First-principles data

Ca2Tc2CP2 (C2/m) by r²SCAN -> dNN(Tc–C) 1.90 angstrom, dNN(Tc–P) 2.34 angstrom, dNN(Ca–C) 2.68 angstrom
trigonal EuSr3N2I2 (P3m1) by r²SCAN+rVV10 -> ⟨q_Bader⟩(Sr) 1.41 e, ⟨q_Bader⟩(Eu) 1.37 e, ⟨q_Bader⟩(N) -1.98 e, ⟨q_Bader⟩(I) -0.82 e
Rb3Sc3CrSe8 (R-3m) by r²SCAN+rVV10 -> volume 27.6 Å3/atom
monoclinic ZrP2Se (Pm) by r²SCAN+rVV10 -> Re(ε) at 633 nm 12, imaginary dielectric function ε2(633 nm) 11
orthorhombic GaCo2YC (Cmcm) by r²SCAN -> magnetic moment per atom 0.00 Bohr magnetons per atom
BaMgAu2Ga (I-4m2) by r²SCAN -> formation energy from the elements -0.64 eV/atom
orthorhombic Au5Pd2V (Pbam) by r²SCAN -> formation energy from the elements -0.15 eV/atom
hexagonal FeTm6Sb2 (P-62m) by r²SCAN+rVV10 -> net magnetic moment excluding 4f moments 0.67 μB per formula unit, magnetization μ₀M without 4f moments 0.034 T, Fermi-level spin polarization in percent (4f moments excluded) 56
cubic Co3Si (Fm-3m), double counting: fixed, bands: pbesol, kelvin: 600 by PBEsol+DMFT at 600 K with a fixed double counting -> share of the density of states projected onto magnetic ions at the poorer gap edge in dynamical mean-field theory (0 if there is no gap or a wide band sets it) 0.00 %, average long-lived magnetic moment of the Co atoms from DMFT 0.76 μ_B
InGaZnO4 (P2/m), Ga on Zn's site next to Zn on Ga's site, an ordered alloy by PBE0 -> Eb (energy released on pairing) for (Ga_{Zn}-Zn_{Ga})¹⁺ formed from Ga_{Zn}¹⁺ + Zn_{Ga}⁰ 0.10 eV, Eb (energy released on pairing) for (Ga_{Zn}-Zn_{Ga})⁰ formed from Ga_{Zn}¹⁺ + Zn_{Ga}¹⁻ 0.52 eV
NaVSe2 (R-3m) by HSE -> theoretical min. direct gap 0.82 eV
NiGaRhO4 (P4122) by r²SCAN+U -> number of 4d electrons per rhodium atom in filled states 7.3, DOS-weighted average of E − E_VBM over occupied Rh 4d states -2.35 eV, number of 2p electrons per oxygen atom in filled states 5.0, DOS-weighted average of E − E_VBM over occupied O 2p states -4.54 eV
tetragonal Al4IrYSi2 (P4/mmm) by r²SCAN -> reflectivity (450 nm) 49 %, reflectivity (550 nm) 55 %, reflectivity (633 nm) 57 %, reflectivity (650 nm) 57 %
CaY3Mn4Si4 (P4mm) by r²SCAN -> number of 4d electrons per yttrium atom in filled states 2.2, occupied Y 4d band center relative to the Fermi level -2.08 eV, number of 3d electrons per manganese atom in filled states 5.6, occupied Mn 3d band center relative to the Fermi level -3.21 eV, number of 3p electrons per silicon atom in filled states 3.5, occupied Si 3p band center relative to the Fermi level -2.66 eV
monoclinic C2HgN2S2 (C2/m), at a pressure of 2 GPa by DD-RSH-CAM -> theoretical energy band gap 4.46 eV
Cd4AsSe2I (I-4) by SCAN0 -> theoretical energy band gap 2.10 eV